Calculated properties

Task: estimate the PET-OMAD-S (machine-learned potential) result for beryllium sulfide (P4₂/mnm).
Answer: unit cell volume 118.7 Å³ and number of atoms in the cell 8

Q: What does r²SCAN give for Ir₃CuZn₄ (I4/mmm)?
A: The unit cell volume is 213.0 Å³ and the number of atoms in the cell is 16.

Task: estimate the r2SCAN+rVV10 result for Mg₂InAlTe₄ (I4̄2m).
Answer: unit cell volume 511.5 Å³ and number of formula units Z 2

Task: estimate the PBEsol result for La₂AsPO₈ (I4̄).
Answer: unit cell volume (Z = 2) 306.6 Å³

Q: What does MACE-MPA-0 (machine-learned potential) give for MgHfNi₄ (F4̄3m)?
A: The unit cell volume is 319.7 Å³ and the number of formula units Z is 4.

Q: What does r²SCAN give for Tl₂Ag₂NpS₄ (C2/m)?
A: The unit cell volume is 440.8 Å³ and the number of atoms in the cell is 18.

Q: What does WC give for ordered Hg₀.₂₅Zn₀.₇₅S₀.₅Se₀.₅ (P3m1)?
A: The unit cell volume (8 atoms) is 178.4 Å³.

Q: What does r²SCAN give for SmNpO₄ (Fddd)?
A: The unit cell volume (48 atoms) is 641.3 Å³ and the volume per atom is 13.36 Å³.

Task: estimate the HSE06 result for Ga₄In₃N₇ (R3m).
Answer: unit cell volume (hexagonal axes) 448.0 Å³ and number of atoms in the cell 42

Q: What does r²SCAN give for Y₄SiTe₃ (Cmmm)?
A: The unit cell volume is 456.3 Å³ and the number of formula units Z is 2.

Q: What does PBEsol give for Tl₂HgF₈ (Cm)?
A: The unit cell volume is 284.9 Å³, the number of formula units Z is 2 and the volume per atom is 12.95 Å³.

Q: What does PBE give for Fe₃AlO₆ (R3)?
A: The unit cell volume (hexagonal axes) is 293.9 Å³ and the number of formula units Z is 3.

Q: What does PET-MAD-S 1.6 (machine-learned potential) give for Ge5S2Te3 (I4/mmm)?
A: The unit cell volume is 486.0 Å³ and the number of formula units Z is 2.

Q: What does PBE give for lanthanum nickel carbide (Amm2)?
A: The unit cell volume (Z = 2) is 112.1 Å³.

Task: estimate the r²SCAN result for AgAuSc2O4 (P-3m1).
Answer: unit cell volume (16 atoms) 220.6 Å³ and volume per atom 13.79 Å³

Task: estimate the PBEsol result for Sr₄IrS₆ (R3̄c).
Answer: unit cell volume (hexagonal axes) 1520 Å³ and number of formula units Z 6

Q: What does rev-vdW-DF2 give for GeInSb₃Te₇ (P3m1)?
A: The unit cell volume (12 atoms) is 376.1 Å³.

Task: estimate the r²SCAN result for Fr₂OsBrClF₄ (Fmm2).
Answer: unit cell volume 915.1 Å³ and number of atoms in the cell 36

Q: What does r2SCAN+rVV10 give for SbAs3Te6 (P21/m)?
A: The unit cell volume is 626.0 Å³ and the number of formula units Z is 2.

Task: estimate the TM result for Rb₂ScAgCl₆ (Fm3̄m).
Answer: unit cell volume (Z = 4) 1086 Å³

Task: estimate the PET-OMat-S (machine-learned potential) result for Cu₂SiO₄ (I4̄2m).
Answer: unit cell volume (14 atoms) 164.9 Å³ and volume per atom 11.78 Å³

Task: estimate the LDA result for YSc2S3 (P-3m1).
Answer: unit cell volume 106.4 Å³, number of formula units Z 1 and volume per atom 17.73 Å³

Task: estimate the r2SCAN+rVV10 result for La₂YScO (P4/mmm).
Answer: unit cell volume 124.7 Å³ and number of atoms in the cell 5

Q: What does LDA give for MgY₂ScN (P4/mmm)?
A: The unit cell volume is 101.4 Å³ and the number of formula units Z is 1.

Task: estimate the MS2 result for titanium oxybromide (Pmmn).
Answer: unit cell volume 119.3 Å³ and number of formula units Z 2

Task: estimate the HSE06 result for PbSi₄C₄Sn (P3m1).
Answer: unit cell volume 145.5 Å³, number of formula units Z 1 and volume per atom 14.55 Å³

Task: estimate the PBEsol+D3(BJ) result for BaSrAuSb (F-43m).
Answer: unit cell volume (Z = 4) 480.1 Å³

Q: What does PET-MAD-S 1.6 (machine-learned potential) give for wurtzite silicon carbide?
A: The unit cell volume is 41.49 Å³ and the number of formula units Z is 2.

Task: estimate the PBEsol result for Be₂Si₂BiSb₃ (C2).
Answer: unit cell volume (Z = 2) 396.0 Å³

Q: What does PBEsol give for titanium dioxide-II?
A: The unit cell volume is 122.0 Å³ and the number of atoms in the cell is 12.

Task: estimate the PET-MAD-S 1.6 (machine-learned potential) result for CaV2O6 (C2/m).
Answer: unit cell volume 276.6 Å³ and number of formula units Z 2

Q: What does PBE give for PrIrCuGe2 (P4/nmm)?
A: The unit cell volume (Z = 2) is 187.6 Å³.